We ran r2SCAN meta-GGA on La2FeSi3 in No. 69 and found that its elastic tensor component C11 is 199 GPa, its elastic tensor component C12 is 43.6 GPa, its elastic tensor component C13 is 45.0 GPa, its elastic tensor component C22 is 144 GPa, its elastic tensor component C23 is 43.5 GPa and its elastic tensor component C33 is 200 GPa. When C4H18CaCl2O8 in C2/c is calculated with r²SCAN+rVV10, the elastic tensor component C11 is 34.3 GPa, the elastic tensor component C12 is 18.5 GPa, the elastic tensor component C13 is 14.7 GPa, the elastic tensor component C22 is 34.6 GPa, the elastic tensor component C23 is 16.4 GPa and the elastic tensor component C33 is 49.2 GPa.